Simulation summary

B$_5$N$_4$As (I$\bar{4}$) / GGA-PBEsol / directionally averaged long-wavelength refractive index: 2.466 / birefringence n$_∥$ − n$_⊥$ relative to the optic axis: -0.022